crystal; symmetry; method; result
Al5N2P2Sb; R3m, rhombohedral; HSE06; cell volume (hexagonal axes, Z = 3) 518.6 Å³
NiHfTe2; Cmce, orthorhombic; r2SCAN+rVV10; "conventional cell volume 779.2 Å³; number of atoms in the cell 32"
Rb3PCl6; P21/c, monoclinic; r2SCAN+rVV10; "conventional cell volume 610.0 Å³; number of atoms in the cell 20"
Ni2FeSi; P4/mmm; r2SCAN; "conventional cell volume 43.32 Å³; number of atoms in the cell 4"
CsRu(PO4)2; P-3, trigonal; r2SCANh; unit cell volume (12 atoms) 185.4 Å³
SrGaH4I; C2/m, monoclinic; r2SCAN; unit cell volume (Z = 4) 524.7 Å³
AgBC4P2N2; Cmm2; r2SCAN+D3(BJ); "unit cell volume 442.5 Å³; number of atoms in the cell 20"
BaMg7Zn56O64; Cm, monoclinic; r2SCAN; "conventional cell volume 3057 Å³; number of formula units Z 2"